Calculated properties

With DFT (r2SCAN), we obtain for Na2 Ni1 Se2 in No. 36 an enthalpy of formation of -0.88 eV atom⁻¹.